crystal & symmetry & method & high-frequency dielectric constant & phonon contribution to the static permittivity & refractive index n & Δn & reflectance R (hν < Eg) & high-frequency polarizability α∞ [Å³ per formula unit] \\
\hline
SrLaCuTeS2 & Cmcm & r2SCAN and r2SCAN+rVV10 & 6.06 & 6.76 & 2.46 & 0.256 & 0.178 & 24.8 \\